r2SCAN run on S7Y5 (space group C2/m) finished: energy of formation = -2.40 eV/atom
r2SCAN run on CuIn0.5Rh0.5O2 (space group R-3m), random-alloy phase finished: energy of formation = -1.06 eV/atom
BEEF-vdW run on Ba2CoLiN (space group P4/mmm) finished: energy of formation = -0.20 eV/atom
PBEsol run on CoPtSn2 (space group P-3m1) finished: energy of formation = -0.35 eV/atom
r2SCAN run on Ca5Ge2P (space group Pbam) finished: energy of formation = -0.85 eV/atom
r2SCAN run on B3Mo2 (space group Imm2) finished: energy of formation = -0.39 eV/atom
r2SCAN run on Ca2MgS3 (space group P-3m1) finished: energy of formation = -2.17 eV/atom
r2SCAN+rVV10 run on BaTe8Ti4 (space group R-3m) finished: energy of formation = -0.99 eV/atom
r2SCAN run on MgIn6Ga8 (space group R-3) finished: energy of formation = 0.04 eV/atom
r2SCAN+rVV10 run on MoPt2S12Sn2W (space group C2) (remark: doubtful: it includes the strain energy of another functional's geometry) finished: energy of formation = -0.50 eV/atom
PBEsol+D3(BJ) run on SrSnO3 (space group R-3) (remark: doubtful: it includes the strain energy of another functional's geometry) finished: energy of formation = -2.40 eV/atom
r2SCAN run on Ga2Rh4ScV (space group P4/mmm) finished: energy of formation = -0.81 eV/atom
r2SCAN run on AlSrZn (space group C2/m) finished: energy of formation = -0.27 eV/atom
r2SCANh run on thortveitite-type Cd2O7V2 finished: energy of formation = -2.18 eV/atom
r2SCAN run on LaNiSi (space group P63/mmc) finished: energy of formation = -0.73 eV/atom
HSE06 run on Al3NbRh2 (space group P4/mmm) (remark: doubtful: it includes the strain energy of another functional's geometry) finished: energy of formation = -1.03 eV/atom